Simulation summary

ZnAl (P63/mmc); DFT-r2SCAN; unit cell volume 181.8 Å³; number of atoms in the cell 12
TiMn₂ Laves phase; DFT-r2SCAN; unit cell volume (Z = 4) 147.8 Å³
La₅Y (P6₃/mmc); DFT-r2SCAN; unit cell volume (12 atoms) 435.0 Å³
Ga4BAs5 (I-4m2); GFN1-xTB (tight binding); conventional cell volume (Z = 2) 432.1 Å³
P₂Sb₂S₃ (R-3m); HSE06+D3(BJ); volume of the conventional unit cell (hexagonal axes, 21 atoms) 406.4 Å³
TaNbO₅ (Cm); DFT-r2SCAN; unit-cell volume 242.3 Å³; number of formula units Z 2
Pb₂ClF₅ (I4mm); DFT-PBEsol; unit-cell volume (Z = 2) 385.5 Å³; volume per atom 24.09 Å³
Al₃InAs₄ (P-43m); PET-MAD-S 1.6 (machine-learned potential); unit cell volume (8 atoms) 193.5 Å³
HfAu₂ (I4/mmm); rev-vdW-DF2; cell volume V 109.9 Å³; number of atoms in the cell 6
M'-yttrium tantalate; HSE06+D3; cell volume (12 atoms) 143.2 Å³; volume per atom 11.93 Å³
V2Co3Cu3 (C2/m); DFT-PBE; cell volume 184.9 Å³; number of atoms in the cell 16; volume per atom 11.56 Å³
Cd₃SeTe₂ (Immm); CHGNet 0.3.0 (machine-learned potential) (remark: doubtful: it relaxed to a cell whose proportions differ from the given one's by over 8%); unit cell volume (12 atoms) 345.4 Å³